First-principles data

According to DFT (r2SCAN), Pd5SbSe (space group P4/mmm) has a Pd 4d PDOS per atom integrated over occupied states of 9.3, a band center ε_4d − E_F of occupied Pd states of -2.97 eV, a Sb 5s PDOS per atom integrated over occupied states of 1.6, a band center ε_5s − E_F of occupied Sb states of -10.21 eV, a Sb 5p PDOS per atom integrated over occupied states of 3.2 and a band center ε_5p − E_F of occupied Sb states of -4.67 eV. According to DFT (r2SCAN), chalcopyrite Ga2AsP (space group I-42d) has a Ga 4s PDOS per atom integrated over occupied states of 1.0, a barycentre of the filled part of the Ga 4s band referenced to the valence band edge E_v of -7.11 eV, a Ga 4p PDOS per atom integrated over occupied states of 1.9, an As 4s PDOS per atom integrated over occupied states of 1.4, a barycentre of the filled part of the As 4s band referenced to the valence band edge E_v of -10.91 eV and an As 4p PDOS per atom integrated over occupied states of 3.6. At the DFT (r2SCAN) level, CeNa9S12Si4 (space group C2) shows a Ce 5d PDOS per atom integrated over occupied states of 1.6, a Ce 4f PDOS per atom integrated over occupied states of 1.2, a barycentre of the filled part of the Ce 4f band referenced to the valence band edge E_v of -0.22 eV, a Si 3p PDOS per atom integrated over occupied states of 2.3, a S 3p PDOS per atom integrated over occupied states of 4.9 and a barycentre of the filled part of the S 3p band referenced to the valence band edge E_v of -2.86 eV. According to DFT (r2SCAN), B2CFe2Y2 (space group C2/m) has an Y 4d PDOS per atom integrated over occupied states of 2.0, a Fe 3d PDOS per atom integrated over occupied states of 6.8, a band center ε_3d − E_F of occupied Fe states of -2.34 eV, a B 2p PDOS per atom integrated over occupied states of 2.5, a band center ε_2p − E_F of occupied B states of -2.79 eV and a C 2p PDOS per atom integrated over occupied states of 3.2.